Calculated properties

[r²SCAN] Cu₂NiSi (I4̄m2, tetragonal): shear modulus G = 52.7 GPa, modulus of elasticity in tension = 145 GPa, Poisson's ratio (μ) = 0.37, ρ = 7.98 g/cm3, K = 191 GPa, A^U = 3.1
[r2SCAN+rVV10] ErSb(100) (Fm3̄m)/TaN(100) (Fm3̄m): work of separation (WoS) = 1.48 J/m2, minimum distance across the interface d_min = 2.47 Å, work function difference (film minus the substrate) = 1.02 eV
[r²SCAN] FeGa₂Al₆ (P6̄2m, hexagonal) (remark: metallic, and in good metals electrons carry most of the heat): B/G ratio = 1.90, longitudinal speed of sound = 5.97 km/s, S-wave velocity VS = 3.32 km/s, average elastic wave velocity vm = 3.70 km/s, ΘD = 442 K, theoretical minimum κL = 1.1 W/m·K
[r²SCAN] Ta3CoB4 (Pmmm): net spin moment = 0.00 μB/atom
[r2SCAN+D3(BJ)] In₅GaTeSe₅ (Cm, monoclinic), 2D form, 2L: calculated direct band gap = 1.431 eV
[r2SCAN+SOC] C8H8N2S (P-1): energy separation of the spin-split valence bands = 0.00 meV, k-linear spin-splitting coefficient of the valence band = 0.00 eV Å, conduction-band spin splitting = 0.00 meV, spin-splitting coefficient α for conduction electrons = 0.00 eV Å
[HSE] MgScZn₂ (Fm3̄m, cubic): mean atomic volume = 17.9 A^3/atom
[SCAN+rVV10] Hg2Zn3Se2STe2 (P1), P1 order with 59% unlike pairs (remark: doubtful: it includes the strain energy of another functional's geometry): energy per atom referenced to the Cm-ordered phase with 46% unlike pairs = 2.469 meV/atom
[r²SCAN] LaPdAuIn₂ (P4/nmm, tetragonal): NN Pd–In separation = 2.64 Å, NN Au–In separation = 2.67 Å, NN La–Pd separation = 3.51 Å
[r²SCAN] Pb₃Ga₃Ge₂SbO₁₄ (P321, trigonal) (remark: has imaginary modes): largest imaginary phonon frequency = -32 cm⁻¹, phonon cutoff frequency = 838 cm⁻¹
[r²SCAN] NaTaS₂ (P6̄m2, hexagonal): ΔEf = -1.36 eV atom⁻¹
[EAM (force field)] Ti₃Co₂Cu (P4/mmm, tetragonal): mean atomic volume = 14.4 A^3/atom
[r2SCAN+rVV10 shifted to the HSE06 gap] Y7CoI12 (R-3): refractive index for 589 nm light polarised normal to the c axis = 2.00, RI at 589 nm (along c) = 2.45
[r2SCAN-L] CaZn3Ga (I4mm) (remark: doubtful: it includes the strain energy of another functional's geometry): ΔEf = -0.32 eV atom⁻¹
[r²SCAN] Y₂PtGa₃ (Cm, monoclinic): bulk modulus K = 98 GPa
[r²SCAN] CsAg2Hg2F7 (I4/mmm): reflectance at 450 nm = 10 %, reflectance at 550 nm = 10 %, reflectance at 633 nm = 10 %, reflectance at 650 nm = 10 %
[r²SCAN] Sc₁₂Co₆Te (Im3̄, cubic): magnitude of CQ(Co) = 53.0 MHz, highest zero-field quadrupole resonance frequency of the Co nuclei = 10.7 MHz, tellurium electric field gradient (Vzz) = 0.00 ×10²¹ V/m²
[HSE] SbAs₂I₉ (P3, trigonal): calculated band gap = 2.47 eV
[r2SCAN+rVV10] W(110) (Pm3̄n)/Cu(110) (Fm3̄m), coincidence cell 2: work of separation (WoS) = 4.39 J/m2, minimum distance across the interface d_min = 2.44 Å, work function difference (film minus the substrate) = 0.179 eV
[GGA-PBEsol] Co2Fe2PdPtNi2 (P2/m): lattice constant a = 4.441 Å, b = 2.580 Å, c-axis lattice parameter = 4.458 Å, ρ = 11.26 g/cm3, average nearest-neighbor distance = 2.534 Å, mean separation ⟨d⟩ between palladium and its 12 closest neighbors = 2.567 Å
[r²SCAN] Ba₇La (Fm3̄m, cubic): number of electrons outside the atoms per formula unit = 0.14
[r2SCAN+rVV10] TlAgCuBr₃ (P2₁/m, monoclinic): energy separation ΔE to the next valence band = 0.12 eV
[r²SCAN] Sr₂MnN₃ (Cmce, orthorhombic), evaluated at temperature T = 300 K: lattice contribution to the thermal conductivity along a within one grain of size 100 nm = 3.2 W/m·K, κL along b in a single 100 nm grain = 2.1 W/m·K, phonon thermal conductivity in the c direction inside one 100 nm grain = 2.7 W/m·K
[r2SCAN+U] K₂Li₃FeO₄ (P2₁/c, monoclinic): largest spin magnetic moment in an atom-centered sphere = 3.71 Bohr magnetons, min E(other magnetic orders) − min E(altermagnetic orders) = -1.3 meV per magnetic atom
[r²SCAN] Hf₄Ni₂SbP (Pm, monoclinic): Drude plasma energy ħΩ_p = 2.83 eV, rms band velocity at the Fermi level = 2.96 ×10⁵ m/s, ρλ = 20.2 ×10⁻¹⁶ Ω m², minimum plasma frequency = 1.66 eV, maximum Drude plasma frequency = 4.02 eV, resistivity–mean free path product along the best axis = 11.1 ×10⁻¹⁶ Ω m²
[r²SCAN] Ta₅VPtSb (Pmm2, orthorhombic): electronic density of states near the Fermi level (within about 0.2 eV) = 0.901 states/eV per atom, DOS spin polarization near EF = 10.57 %, G_Hill = 87.70 GPa, aggregate Young's modulus Y (VRH) = 230.6 GPa, maximum local spin moment = 1.339 Bohr magnetons, Poisson's ratio νH in the Hill approximation = 0.315
[r2SCAN+rVV10] C₁₀H₉Cl₂N₃Zn (P1̄, triclinic): number of electrons in occupied 3d states per Zn atom = 10, barycentre of the filled part of the Zn 3d band referenced to the valence band edge Ev = -5.38 eV, number of electrons in occupied 2p states per C atom = 2.8, barycentre of the filled part of the C 2p band referenced to the valence band edge Ev = -5.35 eV, number of electrons in occupied 2p states per N atom = 3.7, barycentre of the filled part of the N 2p band referenced to the valence band edge Ev = -5.52 eV
[r2SCAN+rVV10 with HSE06 band edges] GaAs(111)B (F4̄3m)/CaZn₂As₂(0001) (P3̄m1) interface: valence band lineup (film measured from the substrate) = -0.02 eV, conduction band lineup (film measured from the substrate) = 0.07 eV
[r²SCAN] BaSrAgAu (Amm2, orthorhombic): bulk modulus K = 32 GPa
[HSE06+SOC] Sr2BiScO6 (P21/c), holes: S at carrier concentration 1e+18 cm⁻³ and T = 900 K = 891 μV K⁻¹, S at carrier concentration 1e+19 cm⁻³ and T = 900 K = 693 μV K⁻¹, S at carrier concentration 1e+20 cm⁻³ and T = 900 K = 494 μV K⁻¹, S at carrier concentration 1e+21 cm⁻³ and T = 900 K = 297 μV K⁻¹
[r2SCAN+rVV10] Bi2TeI (R-3m): hole effective mass mh* in the (001) plane = 0.48 m₀, c-axis hole mass mh,c = 3.2 m₀
[r²SCAN] LaMgZr₂ (P4mm, tetragonal): number of electrons in occupied 5d states per La atom = 2.7, centre of gravity of the occupied La 5d states with respect to the Fermi energy = -1.23 eV, number of electrons in occupied 4f states per La atom = 0.1, centre of gravity of the occupied La 4f states with respect to the Fermi energy = -0.70 eV, number of electrons in occupied 4d states per Zr atom = 3.1, centre of gravity of the occupied Zr 4d states with respect to the Fermi energy = -1.40 eV